Simulation summary

Calculations on BaZrO$_3$ (110) (Pm-3m) with a CdS (110) (F-43m) overlayer with r2SCAN+rVV10 with HSE06 band edges yield a valence band offset ΔE$_v$ (positive if lower in the substrate) of 1.28 eV and a conduction band offset ΔE$_c$ (positive if lower in the substrate) of -1.29 eV.

Calculations on Co$_4$AlGe in Pmc2$_1$, no. 26 with DFT (r2SCAN) yield a DOS(E$_F$) of 0.56 per eV per atom.

Calculations on YInS$_3$ in P2$_1$/m, no. 11 with HSEsol yield a theoretical VBM–CBM gap of 3.0 eV.

With DFT (PBEsol), we obtain for TaVSn$_2$ in I4mm, no. 107 (at 1 GPa) a wavenumber of the lowest-lying optical phonon at the Brillouin zone centre (negative if imaginary) of 68.92 1/cm.

With r2SCAN+U, we obtain for ZrWO4 in P2/c a volume of 12 Å^3/atom.

Calculations on the H interstitial in AgInSeS in Cc, no. 9 (in the growth that favours it most) with r2SCAN+rVV10 with HSE06 band edges yield a formation energy with the Fermi level at midgap of 1.13 eV.

Calculations on CsBa$_2$Cr$_2$H$_{11}$ in I4/mmm, no. 139 with DFT (r2SCAN) yield an average spin moment per Cr atom including induced moments of 3 μ_B.

Calculations on Ti$_6$ReOs$_4$Bi in P4/nmm, no. 129 with DFT (r2SCAN) yield a density of 11.60 g/cm^3, an energy of cohesion of 6.44 eV atom⁻¹ and a N(E$_F$) of 0.366 per eV per atom.

Calculations on Ti$_3$AsSe$_3$ in P6$_3$/m, no. 176 with DFT (r2SCAN) yield a theoretical VBM–CBM gap of 0.0 eV.

With r2SCAN+rVV10, we obtain for Nb2Se in C2/m a modulus of elasticity in shear of 62 GPa and an E of 162 GPa.

Calculations on KLiN$_2$H$_4$S$_2$O$_6$ in P2$_1$, no. 4 with hybrid DFT (HSE06) yield an electronic part of the relative permittivity (ε$_{el}$) of 2.20, an optical refractive index of 1.48, a linear birefringence of 0.007, a normal-incidence reflectivity from ε$_∞$ of 0.038 and an electronic polarizability α$_e$ of 12.8 Å³ per formula unit.

Calculations on TiCo$_2$Pt in P4/mmm, no. 123 (-1.5% biaxial strain in the (001) plane) with SevenNet-l3i5 (machine-learned potential) yield an E(ε) − E(0) of 4.954 meV/atom and a direction-averaged in-plane stress σ$_{ip}$ (positive for tension) of -4.252 GPa.

With DFT (r2SCAN), we obtain for Ga5Al3Sb4As4 in Amm2 (-1.5% uniaxial strain along [100]) a wavenumber of the lowest-lying optical phonon at the Brillouin zone centre (negative if imaginary) of 51.77 1/cm.

With r2SCAN with HSE06 band edges, we obtain for Zr on Y's site in Sr6Y2Al4O15 in C2 (in the growth that favours it most) (remark: further charges may be stable) a formation energy with the Fermi level at midgap of -0.95 eV.

With DFT (PBEsol), we obtain for RbScO2 in P63/mmc (at 3 GPa) a wavenumber of the lowest-lying optical phonon at the Brillouin zone centre (negative if imaginary) of 74.87 1/cm, a ⟨ε$_∞$⟩ of 4.154, a n$_∞$ (orientational average) of 2.038 and an optical birefringence (extraordinary minus ordinary) of -0.124.

With DFT (r2SCAN), we obtain for a randomly mixed alloy of Al$_{0.746}$Pd$_{0.254}$ in Fm-3m, no. 225 an enthalpy of mixing of -408.2 meV/atom, a regular-solution interaction parameter of -2.154 eV per shared site, a net spin magnetic moment per atom of 0.00 μB/atom, a density of 5.18 g/cm^3 and a departure of the cell volume from Vegard's law (positive if larger) of -3.5 %.

With r2SCAN with the coupling to phonons, we obtain for Zr$_5$NbC$_6$ in C2/m, no. 12 a Sommerfeld constant from r2SCAN with any spin-orbit coupling correction included of 6.97 mJ/(mol K²).

Calculations on WNi$_6$Al in P4/mmm, no. 123 with DFT (r2SCAN) yield a CIELAB lightness L* of 83, a colour parameter a* of 3, a CIELAB b* of 0.00 and a CIE 1976 a,b chroma of 3.

With r2SCAN+rVV10 and r2SCAN, we obtain for Ga$_2$Te$_2$Se in Cc, no. 9 a second-order elastic constant C$_{44}$ of 17.6 GPa, a second-order elastic constant C$_{55}$ of 15.4 GPa, a second-order elastic constant C$_{66}$ of 20.3 GPa, a second-order elastic constant C$_{15}$ of -2.3 GPa, a second-order elastic constant C$_{25}$ of 0.2 GPa and a second-order elastic constant C$_{35}$ of -3.6 GPa.

With DFT (r2SCAN), we obtain for K$_4$MgZnSn$_2$ in C2/m, no. 12 an average electron effective mass of 0.59 m0.

With r2SCAN+U, we obtain for FeTe$_2$O$_5$ in Pna2$_1$, no. 33 an electron DOS effective mass of 1.5 m0, an effective density of states for electrons at T = 300 K of 4.8e+19 cm⁻³, a separation between the lowest conduction band and the next one of the same spin of 0.26 eV, a valence-band hole effective mass of 47 m0, a hole density-of-states effective mass of 21 m0 and a N$_v$ at 300 K of 2.4e+21 cm⁻³.

Calculations on Ag2AuGe in C2/c with DFT (r2SCAN) yield a silver electric field gradient (V$_{zz}$) of 2.09 ×10²¹ V/m², an Ag-site field-gradient asymmetry parameter of 0.79, a germanium electric field gradient (V$_{zz}$) of 12.2 ×10²¹ V/m², a Ge-site field-gradient asymmetry parameter of 0.67, a magnitude of C$_Q$(Ge) of 58.0 MHz and a highest Ge NQR frequency of 9.30 MHz.

Calculations on indium orthoarsenate in I4$_1$/a, no. 88 with DFT (r2SCAN) yield a K/μ of 2.82, a longitudinal speed of sound of 6.09 km s⁻¹, a transverse sound velocity of 2.99 km s⁻¹, an average speed of sound of 3.36 km s⁻¹, a Debye temperature (Θ$_D$) of 451 K and a minimum lattice thermal conductivity of 1.4 W/(m K).

Calculations on Mg6Pd3Ag in P21/m with DFT (r2SCAN) yield a volume of 17 Å^3/atom.

Calculations on Ca2Os2I in P63/mmc with r2SCAN+rVV10 yield an absorption cross section per particle volume (C$_{abs}$/V) for a small sphere immersed in water, 400 to 700 nm of 14 μm²/μm³ and an absorption cross section per particle volume (C$_{abs}$/V) for a small sphere immersed in water, 700 to 1350 nm of 6.8 μm²/μm³.

Calculations on Ga$_6$Cr$_4$Se$_{15}$ in Cm, no. 8 with DFT (r2SCAN) yield a modulus of elasticity in shear of 25.4 GPa, an E of 64.3 GPa, a Poisson's ratio of 0.27, a density of 5.09 g/cm^3, a bulk modulus B of 45.1 GPa and an elastic anisotropy (universal index) of 0.32.

Calculations on PuPd$_2$GeSi in I4mm, no. 107 with DFT (r2SCAN) yield a per-atom electron population of the occupied Ge(4s) states of 1.2, a germanium 4s band centre (filled states only, Fermi level at zero) of -9.14 eV, a per-atom electron population of the occupied Ge(4p) states of 2.8, a germanium 4p band centre (filled states only, Fermi level at zero) of -3.25 eV, a per-atom electron population of the occupied Si(3p) states of 2.7 and a silicon 3p band centre (filled states only, Fermi level at zero) of -3.49 eV.

Calculations on FeCo$_3$ in P-6m2, no. 187 with DFT (r2SCAN) yield a volume of 11 Å^3/atom.

With r2SCAN+rVV10, we obtain for a (10-11) slab of RbYS$_2$ in R-3m, no. 166 a surface energy γ of 0.7 J/m^2.

With DFT (r2SCAN), we obtain for La$_{13}$Gd$_3$O$_{24}$ in C2, no. 5 a switching energy barrier ΔE (upper limit) of 121 meV/atom, an upper bound on the polar well depth of 121 meV/atom, an upper limit of the intrinsic coercive field of 42.0 MV/cm and an energy difference ΔE (non-polar reference minus polar structure) of 121 meV/atom.

Calculations on Au$_5$In$_2$Sb$_2$ in P-1, no. 2 with DFT (r2SCAN) yield an Im ε$_{inter}$ at ħω = 3 eV of 7.8 and an Im ε$_{inter}$ at ħω = 5 eV of 3.8.

Calculations on Ca3Ga3TaSi2O14 in P321 with DFT (r2SCAN) (remark: signs depend on the cell's orientation) yield a piezoelectric constant e$_{11}$ of -0.21 C/m2 and a piezoelectric constant e$_{14}$ of -1.20 C/m2. Experiment gives it a piezoelectric coefficient e14 of 0.196 C/m² (langasite type, single crystal, 290 K).